Compound, Symmetry, System, Method, Result
Zn2AlAsO6, C2/c, at 600 K, r²SCAN, "phonon thermal conductivity (κph) 5.3 W m-1 K-1; isotopically pure lattice thermal conductivity 5.3 W m-1 K-1; polycrystalline lattice thermal conductivity (100 nm grain size) 3.7 W m-1 K-1; phononic thermal diffusivity 1.4 mm²/s; constant-volume heat capacity 3.71 MJ/(m³ K); anharmonic linewidth/frequency (heat-capacity-weighted, %) 3.4"
trigonal CaMg2BiAs, "P3m1, #156", evaluated at temperature T = 600 K, r2SCAN+rVV10, "phonon thermal conductivity (κph) 1.7 W m-1 K-1; isotopically pure lattice thermal conductivity 1.7 W m-1 K-1; polycrystalline lattice thermal conductivity (100 nm grain size) 1.3 W m-1 K-1; phononic thermal diffusivity 1.1 mm²/s; constant-volume heat capacity 1.55 MJ/(m³ K); anharmonic linewidth/frequency (heat-capacity-weighted, %) 3.8"
Na2PtTeO6, P-31c, at 300 K, r²SCAN, "phonon thermal conductivity (κph) 8.8 W m-1 K-1; isotopically pure lattice thermal conductivity 8.8 W m-1 K-1; polycrystalline lattice thermal conductivity (100 nm grain size) 6.1 W m-1 K-1; phononic thermal diffusivity 3.5 mm²/s; constant-volume heat capacity 2.50 MJ/(m³ K); anharmonic linewidth/frequency (heat-capacity-weighted, %) 1.2"
rhombohedral Sc2Se3, "R-3m, #166", evaluated at temperature T = 600 K, r2SCAN+rVV10, lattice thermal conductivity along the a axis 3.6 W m-1 K-1; lattice thermal conductivity along the b axis 3.6 W m-1 K-1; c-axis lattice thermal conductivity 0.73 W m-1 K-1
monoclinic Sm(SO4)(OH), "P21/c, #14", evaluated at temperature T = 300 K, r²SCAN, phonon thermal conductivity (κph) 2.4 W m-1 K-1; isotopically pure lattice thermal conductivity 2.4 W m-1 K-1; polycrystalline lattice thermal conductivity (100 nm grain size) 2.0 W m-1 K-1; phononic thermal diffusivity 1.0 mm²/s; constant-volume heat capacity 2.33 MJ/(m³ K)
Cu2ZnGeSe2S2, Fmm2, at 600 K, r²SCAN, lattice thermal conductivity along the a axis 2.9 W m-1 K-1; lattice thermal conductivity along the b axis 3.2 W m-1 K-1; c-axis lattice thermal conductivity 2.7 W m-1 K-1
Cu2MgO3, Pmmn, at 300 K, r²SCAN, "phonon thermal conductivity (κph) 18 W m-1 K-1; isotopically pure lattice thermal conductivity 18 W m-1 K-1; polycrystalline lattice thermal conductivity (100 nm grain size) 8.9 W m-1 K-1; phononic thermal diffusivity 5.4 mm²/s; constant-volume heat capacity 3.31 MJ/(m³ K); anharmonic linewidth/frequency (heat-capacity-weighted, %) 1.5"
trigonal LaZrSbO6, "P312, #149", evaluated at temperature T = 300 K, r²SCAN, "phonon thermal conductivity (κph) 5.3 W m-1 K-1; isotopically pure lattice thermal conductivity 5.3 W m-1 K-1; polycrystalline lattice thermal conductivity (100 nm grain size) 3.9 W m-1 K-1; phononic thermal diffusivity 2.4 mm²/s; constant-volume heat capacity 2.20 MJ/(m³ K); anharmonic linewidth/frequency (heat-capacity-weighted, %) 1.6"
CaAlSiH, P3m1, at 600 K, r²SCAN, lattice thermal conductivity along the a axis 4.2 W m-1 K-1; lattice thermal conductivity along the b axis 4.2 W m-1 K-1
rhombohedral NiAl2GeO6, "R3, #146", evaluated at temperature T = 600 K, r2SCAN+U, "phonon thermal conductivity (κph) 8.8 W m-1 K-1; isotopically pure lattice thermal conductivity 8.8 W m-1 K-1; polycrystalline lattice thermal conductivity (100 nm grain size) 6.1 W m-1 K-1; phononic thermal diffusivity 2.1 mm²/s; constant-volume heat capacity 4.12 MJ/(m³ K); anharmonic linewidth/frequency (heat-capacity-weighted, %) 2.5"
trigonal YAg2InO4, "P-3m1, #164", evaluated at temperature T = 600 K, r²SCAN, lattice thermal conductivity along the a axis 4.9 W m-1 K-1; lattice thermal conductivity along the b axis 4.9 W m-1 K-1; c-axis lattice thermal conductivity 6.3 W m-1 K-1
rhombohedral InS, "R-3m, #166", evaluated at temperature T = 300 K, r2SCAN+rVV10, lattice thermal conductivity along the a axis 14 W m-1 K-1; lattice thermal conductivity along the b axis 14 W m-1 K-1; c-axis lattice thermal conductivity 2.1 W m-1 K-1